Calculated properties

According to r²SCAN+U, Ti3NbO8 in P2/m has an elastic constant (C46) of -1.2 GPa.